Computed values

(210)-oriented double perovskite Ba$_{2}$InNbO$_{6}$ surface
functional: r2SCAN
surface energy: 1.30 J/m²